compound	space group	method	remark	result
a-HfZrOx (Hf:Zr = 81:19)	-	r2SCAN+rVV10	a learned potential made the glass	density ρ 8.666 g/cc; Young's modulus 148.603 GPa; ⟨CN_cation⟩ 6.495; average bond length 2.113 Å; formation energy per atom (E_form) -3.705 eV atom⁻¹
trigonal ordered Mg0.125Hg0.25Zn0.625S	P3m1, No. 156	HSE	-	calculated bandgap 1.72 eV